{"formula": "Ni₃Ge", "sg": "P6₃/mmc", "xc": "PBEsol+DMFT", "electronic heat capacity coefficient γ [mJ/(mol K²)]": 6.588}
{"formula": "CoYSi", "sg": "P4/nmm", "xc": "PBEsol+DMFT", "electronic heat capacity coefficient γ [mJ/(mol K²)]": 8.157}
{"formula": "Hg₃MgTe₄", "sg": "I-42m", "xc": "r2SCAN+rVV10", "vibrational entropy (50 K) [J/(mol K)]": 109.6, "vibrational entropy (100 K) [J/(mol K)]": 204.8, "vibrational entropy (200 K) [J/(mol K)]": 326.4, "vibrational entropy (298 K) [J/(mol K)]": 402.4, "vibrational entropy (600 K) [J/(mol K)]": 540.0, "vibrational entropy (1000 K) [J/(mol K)]": 641.6}
{"formula": "C15 ZrFe2", "sg": "Fd-3m", "xc": "r²SCAN", "vibrational entropy (50 K) [J/(mol K)]": 4.2, "vibrational entropy (100 K) [J/(mol K)]": 22.2, "vibrational entropy (200 K) [J/(mol K)]": 59.1, "vibrational entropy (298 K) [J/(mol K)]": 85.8, "vibrational entropy (600 K) [J/(mol K)]": 135.9, "vibrational entropy (1000 K) [J/(mol K)]": 173.7}
{"formula": "AgPt₄Ca₅", "sg": "P4/mmm", "xc": "r²SCAN", "energy above hull [meV/atom]": 42, "cohesive energy [eV/atom]": 4.42, "states at Fermi level [per eV per atom]": 0.18, "unenhanced Sommerfeld coefficient [mJ/(mol K²)]": 4.3, "density [g/cm³]": 8.36, "formation energy with spin-orbit coupling [eV/atom]": -0.768}
{"formula": "Ta5VPdAu", "sg": "Pmm2", "case": "1 + 1 superlattice", "xc": "PBEsol+DMFT", "electronic heat capacity coefficient γ [mJ/(mol K²)]": 46.536}
{"formula": "amorphous HfO₂-Ta₂O₅-BaO (molar ratio 67.5:20.5:12)", "xc": "r2SCAN+rVV10", "remark": "a learned potential made the glass", "vibrational entropy at 300 K [k_B per atom]": 2.54, "zero-point energy [meV/atom]": 67.6}
{"formula": "AuGe₁₃Si₁₇P", "sg": "Pm", "xc": "r²SCAN", "energy above hull [meV/atom]": 44, "cohesive energy [eV/atom]": 4.25, "states at Fermi level [per eV per atom]": 0.08, "unenhanced Sommerfeld coefficient [mJ/(mol K²)]": 5.8, "density [g/cm³]": 4.05, "formation energy with spin-orbit coupling [eV/atom]": 0.019}
{"formula": "MoY₃N₅", "sg": "Pnma", "xc": "PET-MAD, harmonic, on a structure that the potential relaxed and DFT didn't", "ratio of the lowest phonon gap's upper edge to its lower (1 if there is no gap) by a learned potential": 1.07, "zero-point energy by a learned potential [meV per atom]": 63.7, "vibrational entropy at 298 K by a learned potential [J/(mol K)]": 190.8}
{"formula": "amorphous Y₂O₃-HfO₂-TiO₂ (molar ratio 37:46.6:16.4)", "xc": "r2SCAN+rVV10", "remark": "a learned potential made the glass", "vibrational entropy at 300 K [k_B per atom]": 2.48, "zero-point energy [meV/atom]": 64.1}
{"formula": "CoMoP", "sg": "Pnma", "xc": "PBEsol+DMFT", "electronic heat capacity coefficient γ [mJ/(mol K²)]": 3.765}
{"formula": "Ti3Pt", "sg": "Pm-3n", "case": "at 3 GPa", "xc": "PBEsol+DMFT", "electronic heat capacity coefficient γ [mJ/(mol K²)]": 15.128}
{"formula": "ZnCu₂Ni", "sg": "P4/mmm", "xc": "r²SCAN", "energy above hull [meV/atom]": 6, "cohesive energy [eV/atom]": 3.60, "states at Fermi level [per eV per atom]": 0.25, "unenhanced Sommerfeld coefficient [mJ/(mol K²)]": 2.32, "density [g/cm³]": 9.06}
{"formula": "AlZn₁₇Y", "sg": "R3m", "xc": "r²SCAN", "energy above hull [meV/atom]": 38, "cohesive energy [eV/atom]": 1.83, "states at Fermi level [per eV per atom]": 0.22, "unenhanced Sommerfeld coefficient [mJ/(mol K²)]": 9.9, "density [g/cm³]": 6.97}
{"formula": "Al₂PdIr", "sg": "P4/mmm", "xc": "r²SCAN", "energy above hull [meV/atom]": 50, "cohesive energy [eV/atom]": 5.53, "states at Fermi level [per eV per atom]": 0.30, "unenhanced Sommerfeld coefficient [mJ/(mol K²)]": 2.88, "density [g/cm³]": 10.6, "formation energy with spin-orbit coupling [eV/atom]": -0.916}
{"formula": "Mo₂YB₆", "sg": "Immm", "xc": "r²SCAN", "energy above hull [meV/atom]": 82, "cohesive energy [eV/atom]": 6.36, "states at Fermi level [per eV per atom]": 0.24, "unenhanced Sommerfeld coefficient [mJ/(mol K²)]": 5.04, "density [g/cm³]": 6.17}
{"formula": "NbLiO₂", "sg": "R3m", "xc": "r²SCAN", "vibrational entropy (50 K) [J/(mol K)]": 1.2, "vibrational entropy (100 K) [J/(mol K)]": 8.0, "vibrational entropy (200 K) [J/(mol K)]": 32.8, "vibrational entropy (298 K) [J/(mol K)]": 58.8, "vibrational entropy (600 K) [J/(mol K)]": 118.0, "vibrational entropy (1000 K) [J/(mol K)]": 166.4}
{"formula": "Al₂NiPtCo₂", "sg": "P4mm", "case": "(110) surface, 3.9 Å film", "xc": "PBEsol+DMFT", "electronic heat capacity coefficient γ [mJ/(mol K²)]": 78.24}
{"formula": "PtRh₂ScB", "sg": "P4/mmm", "xc": "r²SCAN", "energy above hull [meV/atom]": 22, "cohesive energy [eV/atom]": 6.21, "states at Fermi level [per eV per atom]": 0.04, "unenhanced Sommerfeld coefficient [mJ/(mol K²)]": 0.45, "density [g/cm³]": 10.8, "formation energy with spin-orbit coupling [eV/atom]": -0.841}
{"formula": "ZnMgAgF₆", "sg": "C2/c", "xc": "r²SCAN", "isochoric heat capacity (50 K) [J/(mol K)]": 36.9, "isochoric heat capacity (100 K) [J/(mol K)]": 93.6, "isochoric heat capacity (200 K) [J/(mol K)]": 163.8, "isochoric heat capacity (298 K) [J/(mol K)]": 191.7, "isochoric heat capacity (600 K) [J/(mol K)]": 215.1, "isochoric heat capacity (1000 K) [J/(mol K)]": 221.4}
{"formula": "TiH₂S", "sg": "R3m", "xc": "r²SCAN", "energy above hull [meV/atom]": 61, "cohesive energy [eV/atom]": 3.85, "states at Fermi level [per eV per atom]": 0.10, "unenhanced Sommerfeld coefficient [mJ/(mol K²)]": 0.92, "density [g/cm³]": 3.66}
{"formula": "YZnGe2", "sg": "I4/mmm", "xc": "r²SCAN", "energy above hull [meV/atom]": 74, "cohesive energy [eV/atom]": 3.85, "states at Fermi level [per eV per atom]": 0.29, "unenhanced Sommerfeld coefficient [mJ/(mol K²)]": 2.76, "density [g/cm³]": 6.39}
{"formula": "PdSn₄ with 1/4 substitution of Pd atoms by Au and 2/16 substitution of Sn atoms by Pb", "xc": "r²SCAN", "volume change on forming from the elements [%]": -2.27, "heat of formation [eV/atom]": -0.197, "energy above competing phases [eV/atom]": 0.018}
{"formula": "CuAgF₆", "sg": "R-3", "xc": "r²SCAN", "vibrational entropy (50 K) [J/(mol K)]": 12.0, "vibrational entropy (100 K) [J/(mol K)]": 48.8, "vibrational entropy (200 K) [J/(mol K)]": 125.6, "vibrational entropy (298 K) [J/(mol K)]": 187.2, "vibrational entropy (600 K) [J/(mol K)]": 314.4, "vibrational entropy (1000 K) [J/(mol K)]": 413.6}